Simulation summary

r2SCAN run on RbMnSO4 (space group P21/c) finished: total magnetic moment = 0.00 μB/formula unit